formula; space group; method; remark; result
orthorhombic Sc2CoRh3Sn2; No. 69; PET-OMat-S (machine-learned potential); -; cell volume (32 atoms) 527.7 Å³
orthorhombic MgZn3O4; No. 63; SevenNet-l3i5 (machine-learned potential); -; "conventional cell volume 414.0 Å³; number of formula units Z 4; volume per atom 12.94 Å³"
BaS; F-43m; GGA-PBE; -; volume of the unit cell (8 atoms) 351.1 Å³
rhombohedral Sr2Ca(PO4)2; No. 166; r²SCAN; -; cell volume V (hexagonal axes, Z = 3) 482.8 Å³
Cs2CuMnF6; I4/mmm; r2SCAN+U; -; "conventional cell volume 328.4 Å³; number of formula units Z 2"
magnesium oxide; -; LDA; -; unit cell volume (8 atoms) 71.85 Å³
tetragonal PtNi3Ge2; No. 99; r²SCAN; -; cell volume V (6 atoms) 77.62 Å³
tetragonal Be2CuInTe4; No. 121; r²SCAN; -; "unit cell volume (16 atoms) 422.4 Å³; volume per atom 26.40 Å³"
triclinic CsLiCdO2; No. 2; GGA-PBEsol; doubtful: it relaxed to a cell whose proportions differ from the given one's by over 8%; "cell volume V (10 atoms) 170.4 Å³; volume per atom 17.04 Å³"
monoclinic AgAuBi2O4; No. 12; r2SCAN+D4; -; "volume of the conventional unit cell 285.5 Å³; number of formula units Z 2"
auricupride (AuCu3); -; GGA-PBEsol; -; "volume of the unit cell (Z = 1) 51.19 Å³; volume per atom 12.80 Å³"
orthorhombic Ho3Ga5; No. 63; r2SCANh; -; conventional cell volume (Z = 4) 657.3 Å³
monoclinic YAu; No. 11; HSE; -; unit cell volume (4 atoms) 95.66 Å³
delta-AuSn; P63/mmc; HSE; -; unit cell volume (4 atoms) 92.03 Å³
TaNbP2; Pc; GGA-PBEsol; -; "unit-cell volume 124.0 Å³; number of formula units Z 2"
tetragonal PbGe2Si5; No. 121; HSE; -; volume of the unit cell (16 atoms) 363.5 Å³
hexagonal HfPd2Si; No. 194; GAM; -; cell volume V (Z = 2) 130.3 Å³
Ba3Sn2O7; Cmmm; GGA-PBEsol; -; conventional cell volume (Z = 2) 373.3 Å³
monoclinic Y6MgZn3Ga2; No. 8; SevenNet-l3i5 (machine-learned potential); -; "conventional cell volume 565.0 Å³; number of atoms in the cell 24; volume per atom 23.54 Å³"
triclinic Cd2HgZnS4; No. 1; Stillinger-Weber (force field); -; "unit-cell volume 377.4 Å³; number of formula units Z 2"
In4As3Bi; P-43m; PBEsol+D3(BJ); -; "cell volume 234.8 Å³; number of formula units Z 1"
monoclinic Pb6S2TeSe3; No. 8; r²SCAN; -; "unit-cell volume 704.7 Å³; number of formula units Z 2"
monoclinic ZnCdAt4; No. 10; rev-vdW-DF2; -; "cell volume V 230.5 Å³; number of formula units Z 1"
cubic Zr3SiC; No. 221; r²SCAN; -; cell volume V (5 atoms) 89.21 Å³
AgAlTe2; Pmn21; GGA-PBEsol; -; "cell volume 241.4 Å³; number of atoms in the cell 8"
orthorhombic MgGeAsP; No. 24; r2SCAN-L; -; "unit-cell volume 372.7 Å³; number of formula units Z 4"
3C-silicon carbide; No. 216; GGA-PBEsol; -; unit cell volume (Z = 4) 82.83 Å³
trigonal SnReSeTe3; No. 156; rev-vdW-DF2; -; unit cell volume (6 atoms) 162.8 Å³
trigonal CsScCdBr6; No. 149; GGA-PBEsol; -; "unit cell volume 340.1 Å³; number of formula units Z 1; volume per atom 37.79 Å³"
tetragonal Sr4CaCdN2Bi2; No. 123; HSE; -; "unit cell volume 261.1 Å³; number of formula units Z 1"
InScNAs; P3m1; LDA; -; volume of the unit cell (4 atoms) 78.46 Å³
monoclinic Zr4FeNiAs2; No. 6; PET-OMat-S (machine-learned potential); -; "unit cell volume 142.5 Å³; number of formula units Z 1"